DFT results

When the ZnCdTe (Zn fraction 0.3125)–Zn₀.₃₁₂₅Cd₀.₅Mg₀.₁₈₇₅S₀.₂₅Te₀.₇₅ heterointerface, (001) orientation, at the in-plane lattice constant of Zn₀.₃₇₅Cd₀.₆₂₅Te is calculated with HSE06 with spin–orbit coupling, the E_c(Zn₀.₃₁₂₅Cd₀.₅Mg₀.₁₈₇₅S₀.₂₅Te₀.₇₅) - E_c(Zn₀.₃₁₂₅Cd₀.₆₈₇₅Te) is -0.153 eV, the E_v(Zn₀.₃₁₂₅Cd₀.₆₈₇₅Te) - E_v(Zn₀.₃₁₂₅Cd₀.₅Mg₀.₁₈₇₅S₀.₂₅Te₀.₇₅) is 0.177 eV, the calculated band gap of Zn₀.₃₁₂₅Cd₀.₆₈₇₅Te is 1.40 eV and the calculated band gap of Zn₀.₃₁₂₅Cd₀.₅Mg₀.₁₈₇₅S₀.₂₅Te₀.₇₅ is 1.43 eV.
We ran HSE06 with spin–orbit coupling on In0.3125Ga0.6875As/In0.75Al0.25P on In0.9375Ga0.0625P(001) and found that its E_c(In₀.₇₅Al₀.₂₅P) - E_c(In₀.₃₁₂₅Ga₀.₆₈₇₅As) is 0.595 eV, its E_v(In₀.₃₁₂₅Ga₀.₆₈₇₅As) - E_v(In₀.₇₅Al₀.₂₅P) is 0.571 eV, its calculated band gap of In₀.₃₁₂₅Ga₀.₆₈₇₅As is 0.651 eV and its calculated band gap of In₀.₇₅Al₀.₂₅P is 1.817 eV.
We ran HSE06 with spin–orbit coupling on the InAsP (P fraction 0.5)–InAs heterointerface, (001) orientation, at the in-plane lattice constant of InP and found that its E_c(InAs) - E_c(InAs₀.₅P₀.₅) is -0.243 eV, its E_v(InAs₀.₅P₀.₅) - E_v(InAs) is -0.273 eV, its calculated band gap of InAs₀.₅P₀.₅ is 0.834 eV and its calculated band gap of InAs is 0.319 eV.
We ran HSE06 with spin–orbit coupling on the AlAsSb (Sb fraction 0.25)–AlGaAs (Al fraction 0.5625) heterointerface, (001) orientation, at the in-plane lattice constant of AlAs and found that its E_c(Al₀.₅₆₂₅Ga₀.₄₃₇₅As) - E_c(AlAs₀.₇₅Sb₀.₂₅) is 0.285 eV, its E_v(AlAs₀.₇₅Sb₀.₂₅) - E_v(Al₀.₅₆₂₅Ga₀.₄₃₇₅As) is 0.232 eV, its calculated band gap of AlAs₀.₇₅Sb₀.₂₅ is 1.430 eV and its calculated band gap of Al₀.₅₆₂₅Ga₀.₄₃₇₅As is 1.948 eV.
We ran HSE06 with spin–orbit coupling on the ZnMgS (Zn fraction 0.375)–Ge heterointerface, (110) orientation, at the in-plane lattice constant of Ge (remark: this method failed a lab check: barrier for electrons) and found that its E_c(Ge) - E_c(Zn₀.₃₇₅Mg₀.₆₂₅S) is -0.316 eV.
We ran HSE06 with spin–orbit coupling on the InGaAs (In fraction 0.4375)–In₀.₁₂₅Al₀.₈₇₅As₀.₆₈₇₅Sb₀.₃₁₂₅ heterointerface, (001) orientation, at the in-plane lattice constant of In₀.₉₁₂₅Al₀.₀₈₇₅As and found that its E_c(In₀.₁₂₅Al₀.₈₇₅As₀.₆₈₇₅Sb₀.₃₁₂₅) - E_c(In₀.₄₃₇₅Ga₀.₅₆₂₅As) is 0.941 eV, its E_v(In₀.₄₃₇₅Ga₀.₅₆₂₅As) - E_v(In₀.₁₂₅Al₀.₈₇₅As₀.₆₈₇₅Sb₀.₃₁₂₅) is 0.173 eV, its calculated band gap of In₀.₄₃₇₅Ga₀.₅₆₂₅As is 0.262 eV and its calculated band gap of In₀.₁₂₅Al₀.₈₇₅As₀.₆₈₇₅Sb₀.₃₁₂₅ is 1.38 eV.
We ran HSE06 with spin–orbit coupling on the ZnMgTe (Zn fraction 0.8125)–HgCdSe (Hg fraction 0.0625) heterointerface, (110) orientation, at the in-plane lattice constant of Hg₀.₀₆₂₅Cd₀.₉₃₇₅Se and found that its E_c(Hg₀.₀₆₂₅Cd₀.₉₃₇₅Se) - E_c(Zn₀.₈₁₂₅Mg₀.₁₈₇₅Te) is -1.419 eV, its E_v(Zn₀.₈₁₂₅Mg₀.₁₈₇₅Te) - E_v(Hg₀.₀₆₂₅Cd₀.₉₃₇₅Se) is 0.599 eV, its calculated band gap of Zn₀.₈₁₂₅Mg₀.₁₈₇₅Te is 2.083 eV and its calculated band gap of Hg₀.₀₆₂₅Cd₀.₉₃₇₅Se is 1.263 eV.
We ran HSE06 with spin–orbit coupling on the GaSb–AlSb heterointerface, (001) orientation, at the in-plane lattice constant of GaSb and found that its E_c(AlSb) - E_c(GaSb) is 0.417 eV, its E_v(GaSb) - E_v(AlSb) is 0.450 eV, its calculated band gap of GaSb is 0.589 eV and its calculated band gap of AlSb is 1.456 eV. In the lab, the interface of GaSb with AlSb shows a conduction band offset of 0.487 eV (AlSb's edge is the higher, 300 K) and a valence band offset of 0.4 eV (in size).
We ran HSE06 with spin–orbit coupling on the ZnSTe (Te fraction 0.5625)–ZnS₀.₆₂₅Se₀.₀₆₂₅Te₀.₃₁₂₅ heterointerface, (001) orientation, at the in-plane lattice constant of GaAs and found that its E_c(ZnS₀.₆₂₅Se₀.₀₆₂₅Te₀.₃₁₂₅) - E_c(ZnS₀.₄₃₇₅Te₀.₅₆₂₅) is -0.220 eV, its E_v(ZnS₀.₄₃₇₅Te₀.₅₆₂₅) - E_v(ZnS₀.₆₂₅Se₀.₀₆₂₅Te₀.₃₁₂₅) is 0.377 eV, its calculated band gap of ZnS₀.₄₃₇₅Te₀.₅₆₂₅ is 1.982 eV and its calculated band gap of ZnS₀.₆₂₅Se₀.₀₆₂₅Te₀.₃₁₂₅ is 2.139 eV.
When the GaAsP (P fraction 0.3125)–Al₀.₃₁₂₅Ga₀.₆₈₇₅As₀.₇₅P₀.₂₅ heterointerface, (001) orientation, at the in-plane lattice constant of AlAs₀.₄₃₇₅P₀.₅₆₂₅ is calculated with HSE06 with spin–orbit coupling, the E_c(Al₀.₃₁₂₅Ga₀.₆₈₇₅As₀.₇₅P₀.₂₅) - E_c(GaAs₀.₆₈₇₅P₀.₃₁₂₅) is -0.010 eV, the E_v(GaAs₀.₆₈₇₅P₀.₃₁₂₅) - E_v(Al₀.₃₁₂₅Ga₀.₆₈₇₅As₀.₇₅P₀.₂₅) is 0.143 eV, the calculated band gap of GaAs₀.₆₈₇₅P₀.₃₁₂₅ is 1.750 eV and the calculated band gap of Al₀.₃₁₂₅Ga₀.₆₈₇₅As₀.₇₅P₀.₂₅ is 1.884 eV.
We ran HSE06 with spin–orbit coupling on the Al₀.₃₇₅Ga₀.₆₂₅As₀.₉₃₇₅Sb₀.₀₆₂₅–Hg₀.₁₈₇₅Zn₀.₈₁₂₅S₀.₅₆₂₅Te₀.₄₃₇₅ heterointerface, (110) orientation, at the in-plane lattice constant of Ge (remark: this method failed a lab check: barrier for electrons) and found that its E_c(Hg₀.₁₈₇₅Zn₀.₈₁₂₅S₀.₅₆₂₅Te₀.₄₃₇₅) - E_c(Al₀.₃₇₅Ga₀.₆₂₅As₀.₉₃₇₅Sb₀.₀₆₂₅) is -0.354 eV.
We ran HSE06 with spin–orbit coupling on the HgZnSe (Hg fraction 0.4375)–CdSTe (Te fraction 0.0625) heterointerface, (001) orientation, at the in-plane lattice constant of InP and found that its E_c(CdS₀.₉₃₇₅Te₀.₀₆₂₅) - E_c(Hg₀.₄₃₇₅Zn₀.₅₆₂₅Se) is 0.315 eV, its E_v(Hg₀.₄₃₇₅Zn₀.₅₆₂₅Se) - E_v(CdS₀.₉₃₇₅Te₀.₀₆₂₅) is 0.488 eV, its calculated band gap of Hg₀.₄₃₇₅Zn₀.₅₆₂₅Se is 0.986 eV and its calculated band gap of CdS₀.₉₃₇₅Te₀.₀₆₂₅ is 1.790 eV.
When In0.1875Ga0.8125N/In0.0625Ga0.9375N on GaN(0001) is calculated with HSE06 with spin–orbit coupling, the E_c(In₀.₀₆₂₅Ga₀.₉₃₇₅N) - E_c(In₀.₁₈₇₅Ga₀.₈₁₂₅N) is 0.357 eV, the calculated band gap of In₀.₁₈₇₅Ga₀.₈₁₂₅N is 2.385 eV and the calculated band gap of In₀.₀₆₂₅Ga₀.₉₃₇₅N is 2.962 eV.
We ran HSE06 with spin–orbit coupling on Zn0.0625Cd0.8125Mg0.125Te/Hg0.5625Cd0.3125Mg0.125Te on CdTe(110) and found that its E_c(Hg₀.₅₆₂₅Cd₀.₃₁₂₅Mg₀.₁₂₅Te) - E_c(Zn₀.₀₆₂₅Cd₀.₈₁₂₅Mg₀.₁₂₅Te) is -0.654 eV, its E_v(Zn₀.₀₆₂₅Cd₀.₈₁₂₅Mg₀.₁₂₅Te) - E_v(Hg₀.₅₆₂₅Cd₀.₃₁₂₅Mg₀.₁₂₅Te) is -0.271 eV, its calculated band gap of Zn₀.₀₆₂₅Cd₀.₈₁₂₅Mg₀.₁₂₅Te is 1.432 eV and its calculated band gap of Hg₀.₅₆₂₅Cd₀.₃₁₂₅Mg₀.₁₂₅Te is 0.507 eV.
We ran a dielectric-dependent hybrid with spin–orbit coupling on the KTa₀.₂₅Nb₀.₇₅O₃–PbTiO₃ heterointerface, (001) orientation, at the in-plane lattice constant of KTa₀.₂₅Nb₀.₇₅O₃ (remark: this method failed a lab check: barrier for electrons) and found that its E_c(PbTiO₃) - E_c(KTa₀.₂₅Nb₀.₇₅O₃) is 0.395 eV.
We ran HSE06 with spin–orbit coupling on the ZnTe–CdS₀.₄₃₇₅Se₀.₁₈₇₅Te₀.₃₇₅ heterointerface, (001) orientation, at the in-plane lattice constant of ZnTe and found that its E_c(CdS₀.₄₃₇₅Se₀.₁₈₇₅Te₀.₃₇₅) - E_c(ZnTe) is -1.170 eV, its E_v(ZnTe) - E_v(CdS₀.₄₃₇₅Se₀.₁₈₇₅Te₀.₃₇₅) is 0.407 eV, its calculated band gap of ZnTe is 1.989 eV and its calculated band gap of CdS₀.₄₃₇₅Se₀.₁₈₇₅Te₀.₃₇₅ is 1.226 eV.
When β-In0.25Ga1.75O3/β-Al0.75In0.5Ga0.75O3 on β-In0.25Ga1.75O3(−201) is calculated with a dielectric-dependent hybrid with spin–orbit coupling, the E_c(β-Al₀.₇₅In₀.₅Ga₀.₇₅O₃) - E_c(β-In₀.₂₅Ga₁.₇₅O₃) is 0.314 eV, the calculated band gap of β-In₀.₂₅Ga₁.₇₅O₃ is 4.76 eV and the calculated band gap of β-Al₀.₇₅In₀.₅Ga₀.₇₅O₃ is 4.96 eV.
When the PbHfO₃–SrHfO₃ heterointerface, (001) orientation, at the in-plane lattice constant of PbHfO₃ is calculated with a dielectric-dependent hybrid with spin–orbit coupling (remark: this method failed a lab check: barrier for electrons), the E_c(SrHfO₃) - E_c(PbHfO₃) is 1.68 eV.
We ran HSE06 with spin–orbit coupling on GaN/In0.125Ga0.875N on ZnO(10−10) and found that its E_c(In₀.₁₂₅Ga₀.₈₇₅N) - E_c(GaN) is -0.275 eV, its calculated band gap of GaN is 3.047 eV and its calculated band gap of In₀.₁₂₅Ga₀.₈₇₅N is 2.746 eV.
We ran a dielectric-dependent hybrid with spin–orbit coupling on the β-(In₀.₁₂₅Ga₀.₈₇₅)₂O₃–β-(Al₀.₁₂₅Ga₀.₈₇₅)₂O₃ heterointerface, (2̄01) orientation, at the in-plane lattice constant of β-Ga₂O₃ and found that its E_c(β-(Al0.125Ga0.875)2O3) - E_c(β-(In0.125Ga0.875)2O3) is 0.208 eV, its calculated band gap of β-(In0.125Ga0.875)2O3 is 4.871 eV and its calculated band gap of β-(Al0.125Ga0.875)2O3 is 5.247 eV.
When Si0.375Ge0.625/Si on Si(001) is calculated with HSE06 with spin–orbit coupling, the E_c(Si) - E_c(Si₀.₃₇₅Ge₀.₆₂₅) is -0.227 eV, the E_v(Si₀.₃₇₅Ge₀.₆₂₅) - E_v(Si) is 0.657 eV, the calculated band gap of Si₀.₃₇₅Ge₀.₆₂₅ is 0.693 eV and the calculated band gap of Si is 1.12 eV.
When SrTiO3/SrHf0.5Ti0.5O3 on SrHf0.5Ti0.5O3(001) is calculated with a dielectric-dependent hybrid with spin–orbit coupling (remark: this method failed a lab check: barrier for electrons), the E_c(SrHf₀.₅Ti₀.₅O₃) - E_c(SrTiO₃) is 0.815 eV.
When the AlAs–AlGaAs (Al fraction 0.375) heterointerface, (110) orientation, at the in-plane lattice constant of GaAs is calculated with HSE06 with spin–orbit coupling, the E_c(Al₀.₃₇₅Ga₀.₆₂₅As) - E_c(AlAs) is 0.206 eV, the E_v(AlAs) - E_v(Al₀.₃₇₅Ga₀.₆₂₅As) is -0.364 eV, the calculated band gap of AlAs is 1.969 eV and the calculated band gap of Al₀.₃₇₅Ga₀.₆₂₅As is 1.811 eV.
When the GaAsSb (Sb fraction 0.875)–AlAs heterointerface, (001) orientation, at the in-plane lattice constant of In₀.₄₃Ga₀.₅₇As is calculated with HSE06 with spin–orbit coupling, the E_c(AlAs) - E_c(GaAs₀.₁₂₅Sb₀.₈₇₅) is -0.257 eV, the E_v(GaAs₀.₁₂₅Sb₀.₈₇₅) - E_v(AlAs) is 1.30 eV, the calculated band gap of GaAs₀.₁₂₅Sb₀.₈₇₅ is 0.675 eV and the calculated band gap of AlAs is 1.71 eV.